Simulation summary

compound & symmetry & method & S (undoped, τ ∝ 1/DOS, 300 K) [uV/K] & S (undoped, τ ∝ 1/DOS, 600 K) [uV/K] & S (undoped, τ ∝ 1/DOS, 900 K) [uV/K] \\
\hline
LaTiAsO2 & Cmcm & HSE06 with spin–orbit coupling & -23 & 27 & 49 \\